| crystal | method | theoretical E_g [eV] |
|---|---|---|
| cubic BiK₃ | HSE06@PBE | 0.7 |